Simulation summary

formula	symmetry	case	method	remark	result
Hf3Ti7Ga3Sb3	P-62m	neutral Hf-on-Ga antisite, 32-atom cell	r2SCAN+SOC	-	D(E) averaged from about 0.4 eV below to about 0.4 eV above EF 0.770 states/eV per atom
Tl2TcCl6	Fm-3m	neutral Tc-on-Tl antisite, 36-atom cell	SCAN	doubtful: the average over energy may be far from the value at the Fermi level itself, and can even change the other way	D(E) averaged from about 0.4 eV below to about 0.4 eV above EF 0.937 states/eV per atom
HfZrTi₄N₆	No. 156	carbon substitutional on nitrogen (C_N) (site 2 of 6), site fraction 1/24	HISS	-	D(E) averaged from about 0.4 eV below to about 0.4 eV above EF 0.289 states/eV per atom
Ca₄Ir₂PdPtZn₂	No. 8	-	hybrid DFT (HSE06)	-	D(E) averaged from about 0.4 eV below to about 0.4 eV above EF 0.274 states/eV per atom; mixing energy relative to Ca₂IrPdZn and Ca₂IrPtZn in the Imm2 structure 0.951 meV/atom
Ti3TaNb2Mo3Al3	Cmm2	-	DFT-PBEsol	-	D(E) averaged from about 0.4 eV below to about 0.4 eV above EF 0.564 states/eV per atom; G_Hill 78.48 GPa; Hill Young's modulus EH 203.3 GPa; maximum phonon frequency at Γ (simulation cell) 327.5 cm^-1; mixing energy relative to TiNbMoAl and TiTaMoAl in the P4mm structure 0.228 meV/atom; Poisson's ratio νH in the Hill approximation 0.295
Cr₃Se₄	No. 2	vanadium substitutional on chromium (site 1 of 2), site fraction 1/12	vdW-DF	-	D(E) averaged from about 0.4 eV below to about 0.4 eV above EF 0.374 states/eV per atom; spin polarization near EF 0.12 %; net spin magnetic moment per cell 0.916 μB; maximum site-projected spin moment 3.512 μB
Pd₅Cu₅B₂	No. 216	neutral vacant copper site (Va_Cu) (14-fold site), 24-atom supercell	DFT-PBEsol	-	D(E) averaged from about 0.4 eV below to about 0.4 eV above EF 0.350 states/eV per atom
TiPt₈	No. 139	lithium substitutional on platinum (Li_Pt) (next to 11 Pt and 1 Ti), 6.25% Li-doped	rev-vdW-DF2	-	D(E) averaged from about 0.4 eV below to about 0.4 eV above EF 0.743 states/eV per atom
Sc₅MoN₆	No. 12	oxygen substitutional on nitrogen (O_N) (site 2 of 2), site fraction 1/18	r2SCAN+D3(BJ)-ATM	-	D(E) averaged from about 0.4 eV below to about 0.4 eV above EF 0.369 states/eV per atom
Ti₂W₄CN₅	No. 156	neutral vacant nitrogen site (Va_N) (site 1 of 5), 48-atom supercell	DFT-PBEsol	-	D(E) averaged from about 0.4 eV below to about 0.4 eV above EF 0.387 states/eV per atom
Zr6AuSn2	P31m	neutral Sn interstitial, 27-atom cell	rev-vdW-DF2	-	D(E) averaged from about 0.4 eV below to about 0.4 eV above EF 0.807 states/eV per atom
face-centered cubic palladium	-	-	LAK	-	D(E) averaged from about 0.4 eV below to about 0.4 eV above EF 1.759 states/eV per atom
Au4GeSb3	Pm-3m	-	HSE03	-	D(E) averaged from about 0.4 eV below to about 0.4 eV above EF 0.397 states/eV per atom
yuanjiangite (AuSn)	-	zinc substitutional on gold (Zn_Au), site fraction 1/16	r2SCAN+D3(BJ)-ATM	-	D(E) averaged from about 0.4 eV below to about 0.4 eV above EF 0.316 states/eV per atom
Sc2C	P-3m1	Zr substituting for Sc, 1 in 18	DFT (LDA)	-	D(E) averaged from about 0.4 eV below to about 0.4 eV above EF 0.877 states/eV per atom
WFe₂Ni	No. 119	-	DFT-PBEsol	-	D(E) averaged from about 0.4 eV below to about 0.4 eV above EF 0.916 states/eV per atom; spin polarization near EF -10.13 %; maximum site-projected spin moment 1.787 μB